GaN$_6$Ta$_3$ (Cmc2$_1$, #36) | r2SCANh | net spin moment 0.0 μB per atom